r2SCAN+rVV10 and r2SCAN predicts that Sb2TeS2 (R3m) has a highest thickness-shear piezoelectric coupling K² of 13.2 %, a max. e31,f (clamped film) of 6.25 C/m2 and a (e_31,f²/ε)_max of 12.7 GPa.
r2SCAN meta-GGA predicts that La6CoRu intermetallic (R-3) has a density of states at the Fermi level of 0.89 per eV per atom.
r2SCAN meta-GGA predicts that Rh2HfIn (P4/mmm) has a V_zz(Rh) of -2.72 ×10²¹ V/m², an EFG asymmetry parameter η at the Rh site of 0.00, a V_zz(Hf) of 6.15 ×10²¹ V/m², an EFG asymmetry parameter η at the Hf site of 0.00, a magnitude of C_Q(Hf) of 501 MHz and a highest NQR transition frequency for Hf of 107 MHz.
r2SCAN meta-GGA predicts that the potassium vanadium sulfide KV5S8 (Cm) (calculated at 600 K) has a lattice thermal conductivity (k_L) of 1.9 W/mK, an isotopically pure lattice thermal conductivity of 1.9 W/mK, a lattice thermal conductivity κ_L for 100 nm grains of 1.6 W/mK, a phononic thermal diffusivity of 0.86 mm²/s, a volumetric heat capacity at constant volume of 2.20 MJ/(m³ K) and an anharmonic linewidth/frequency (heat-capacity-weighted, %) of 3.4.
r2SCAN+rVV10 gives La3Sb2S (Immm) a heat of formation of -1.8 eV atom⁻¹.
r2SCAN+rVV10 predicts that the barium lanthanum manganese selenide BaLa2MnSe5 (I4/mcm) (calculated at 600 K) has a lattice thermal conductivity (k_L) of 0.55 W/mK, an isotopically pure lattice thermal conductivity of 0.55 W/mK, a lattice thermal conductivity κ_L for 100 nm grains of 0.51 W/mK, a phononic thermal diffusivity of 0.37 mm²/s, a volumetric heat capacity at constant volume of 1.50 MJ/(m³ K) and an anharmonic linewidth/frequency (heat-capacity-weighted, %) of 7.7.
SevenNet-0+D3(BJ) (machine-learned potential) gives TiAs2O6F2 (P-3m1) a lowest zone-centre optic mode frequency (negative when imaginary) of -104.0 cm^-1.
GGA-PBEsol gives hafnium silicon selenide (HfSiSe) (P4/nmm) ((100) biaxial strain, ε = -1%) an energy relative to the unstrained structure of 2.366 meV per atom and an avg. in-plane stress (+ = tension) of -2.414 GPa.